Calculated properties

PBE gives HgSe in P4/nmm a magnetic moment per formula unit of 0.00 μB. r2SCAN predicts that Hg3Lu in Cmcm, orthorhombic has a magnetic moment per formula unit of 0.00 μB. r²SCAN+rVV10 gives Na2MnSe2 in Ibam a magnetic moment per formula unit of 0.00 μB. r2SCAN gives Ba4MnN4 in P-1, triclinic a magnetic moment per formula unit of 0.00 μB. r2SCAN predicts that V3B2 in P4/mbm has a magnetic moment per formula unit of 0.00 μB. r²SCAN+U+rVV10 predicts that Br2Fe in Pnma, orthorhombic has a magnetic moment per formula unit of 0.00 μB. r2SCAN predicts that Ac2BaNi2O12PbRu2 in R-3, rhombohedral (remark: the magnetic order is undecided) has a magnetic moment per formula unit of 2.0 μB. r2SCAN predicts that SrNi12B6 in R-3m has a magnetic moment per formula unit of 0.00 μB. r2SCAN gives Li3Ni2Sc in P3, trigonal a magnetic moment per formula unit of 0.00 μB. r2SCAN gives Ag2AsK in P4/nmm, tetragonal a magnetic moment per formula unit of 0.00 μB. r²SCAN+U gives Ga2O6SnV in R3, rhombohedral (remark: the magnetic order is undecided) a magnetic moment per formula unit of 0.00 μB. r²SCAN+D4 gives Hf3Rh3BiSb2 in P3m1 a magnetic moment per formula unit of 0.00 μB. r²SCAN+rVV10 gives MoRbS2 in P-1, triclinic a magnetic moment per formula unit of 0.00 μB. r2SCAN gives ILiO3 in Pna21, orthorhombic a magnetic moment per formula unit of 0.00 μB. r2SCAN gives Ge3La2Zn in P6/mmm, hexagonal a magnetic moment per formula unit of 0.00 μB. PBEsol gives Al7Mn2 in C2/m, monoclinic (remark: another spin order may be lower) a magnetic moment per formula unit of 3.00 μB. r2SCAN predicts that C15 CaPt2 has a magnetic moment per formula unit of 0.00 μB. r²SCAN+rVV10 gives BaCuGdTe3 in Cmcm, orthorhombic a magnetic moment per formula unit of 0.00 μB. PBEsol gives Ni5Si in C2/m, monoclinic a magnetic moment per formula unit of 0.29 μB. PBE gives Na2SrTiSe4 in Fddd a magnetic moment per formula unit of 0.00 μB. LDA predicts that BrMnO in Pmmn, orthorhombic has a magnetic moment per formula unit of 3.99 μB. r2SCAN predicts that AlOsW in P4/nmm, tetragonal has a magnetic moment per formula unit of 0.00 μB. r²SCAN+rVV10 predicts that K2PdSe2 in Immm has a magnetic moment per formula unit of 0.00 μB. PBEsol gives PtS7SnTeV2 in Cm, monoclinic (remark: another spin order may be lower) a magnetic moment per formula unit of 0.66 μB. r²SCAN+D3 gives Br3ClHg5 in Cm, monoclinic a magnetic moment per formula unit of 0.00 μB. HSE06 gives AgFSrTe in P4/nmm, tetragonal a magnetic moment per formula unit of 0.00 μB. r2SCAN predicts that HoNiB4 in Pbam (remark: 4f moments left out) has a magnetic moment per formula unit of 0.00 μB. PBEsol predicts that lacunar spinel GaS8V4 in F-43m, cubic has a magnetic moment per formula unit of 5.00 μB. PBEsol gives PtSSe3V in P3m1, trigonal (remark: another spin order may be lower) a magnetic moment per formula unit of 1.23 μB. r²SCAN+U predicts that CoMnO6Te2 in Pmc21, orthorhombic has a magnetic moment per formula unit of 3.0 μB. r2SCAN predicts that As4Cs6LaO16Sc in P2/c, monoclinic has a magnetic moment per formula unit of 0.00 μB. optB88-vdW gives CaCoPtO6 in P312 (remark: another spin order may be lower) a magnetic moment per formula unit of 2.91 μB.